According to DFT-r2SCAN, CaNiAu5As3 in Pm has a unit-cell volume (20 atoms) of 377.6 Å³. At the DFT-HSE06 level, W2VMoC4 in R3m shows a conventional cell volume (hexagonal axes, Z = 3) of 236.3 Å³. At the DFT-r2SCAN level, Na2Ba7Si2S7 in P21/m shows a volume of the unit cell (Z = 4) of 2307 Å³ and a volume per atom of 32.04 Å³. According to DFT-r2SCAN, Ir5Sn6Bi in I4mm has a cell volume V of 487.7 Å³ and a number of formula units Z of 2. At the DFT-HSE06 level, Ti2Pd2NiCuZn2 in P-4m2 shows a unit cell volume of 111.6 Å³ and a number of formula units Z of 1. At the DFT-PBE level, Sc3CBi in Pm-3m shows a cell volume V (5 atoms) of 95.70 Å³. At the MACE-MPA-0 (machine-learned potential) level, PtAgCu2 in I-4m2 shows a cell volume (Z = 2) of 115.7 Å³. At the DFT-r2SCAN level, CaAl2ThO6 in Pmn21 shows a volume of the conventional unit cell of 209.8 Å³, a number of formula units Z of 2 and a volume per atom of 10.49 Å³. At the DFT-r2SCAN level, GaAlN2 in I-42d shows a cell volume V of 174.4 Å³, a number of formula units Z of 4 and a volume per atom of 10.90 Å³. At the PET-MAD-S 1.6 (machine-learned potential) level, Na2PdH4 in I4/mmm shows a volume of the conventional unit cell (Z = 2) of 182.4 Å³. At the DFT-r2SCAN level, K2Cd2F4BrCl in I4mm shows a volume of the unit cell (20 atoms) of 438.9 Å³. At the r2SCAN+D3(BJ) level, AgZrSe2 in P-3m1 shows a unit cell volume (4 atoms) of 84.98 Å³. According to DFT-r2SCAN, La2Zr2O5Te2 in I4/mmm has a cell volume V (22 atoms) of 465.6 Å³. According to r2SCAN+rVV10, Cu2ZnSiTeSe3 in P1 has a unit-cell volume of 177.0 Å³, a number of formula units Z of 1 and a volume per atom of 22.13 Å³. At the WC level, Zr2CN in Pnnm shows a conventional cell volume of 99.21 Å³ and a number of formula units Z of 2. At the DFT-HSE06 level, ThTeF2 in Pmmn shows a unit cell volume (8 atoms) of 154.8 Å³ and a volume per atom of 19.35 Å³.